First-principles data

When CaPd2Al3 (space group Cmcm, orthorhombic) is calculated with r²SCAN, the formation energy is -0.74 eV/atom.